Simulation summary

LAK gives orthorhombic AuCuTe (Cmcm, No. 63) a calculated band gap of 0.00 eV. r2SCAN+rVV10 gives monoclinic ordered Sr₃As₀.₅P₁.₅ (P2₁/c, No. 14) a shear modulus of 16.5 GPa, a Young's modulus of 42.3 GPa, a Poisson ratio of 0.28, a density of 3.43 g/cm³, a hydrostatic bulk modulus of 31.3 GPa and a universal anisotropy index of 0.50. DFT-r2SCAN gives monoclinic Ag₂HgGeSeS₃ (Cm, No. 8) an electrons per atom (filled shells, Ag 4d) of 9.8, a band centre from the valence band top (filled shells, Ag 4d) of -3.20 eV, an electrons per atom (filled shells, Hg 5d) of 10, a band centre from the valence band top (filled shells, Hg 5d) of -6.79 eV, an electrons per atom (filled shells, Ge 4s) of 1.2 and a band centre from the valence band top (filled shells, Ge 4s) of -10.46 eV. DFT-HSE06 predicts that the (1 0 0) surface of monoclinic Bi₂In₄S₉ (P2₁/m, No. 11) (outermost layer BiS₃, subsurface BiIn, from the bulk band edges) has a surface ionization energy of 7.08 eV. r2SCAN+rVV10 gives the TaN (101̄1) (P6̄2m)/tetragonal HfO₂ (100) interface (remark: this method failed a lab check: work of separation) a work of separation of 1.90 J/m². DFT-r2SCAN gives trigonal Rh₅Te₈ (P3̄m1, No. 164) a unscreened plasma energy of free electrons of 2.95 eV, a least unscreened plasma energy over polarisations of 2.69 eV, a lowest plasmon of 18.79 eV, a plasmonic quality −ε1/ε2 at 633 nm of 0.09, a sunlight absorbed by an opaque piece of 43 % and a daylight through a 10 nm film of 27 %. HSE06 + SOC gives In0.0625Al0.4375Ga0.5As/Al0.5625Ga0.4375As0.75P0.25 on GaAs(001) an electron barrier from the first layer into the second of -0.122 eV, a hole barrier from the first layer into the second of 0.179 eV, a calculated first layer's gap of 1.848 eV and a calculated second layer's gap of 1.905 eV. Measurements on Hf2Si (C16, I4/mcm) find a density of 11.7 g/cm³ (X-ray density). DFT-r2SCAN predicts that hexagonal dihafnium silicide (Hf₂Si) (P6₂22, No. 180) has a density of 11.45 g/cm³, an energy above competing phases of 21 meV/atom, a cohesive energy of 6.57 eV/atom and a states at Fermi level of 0.39 per eV per atom.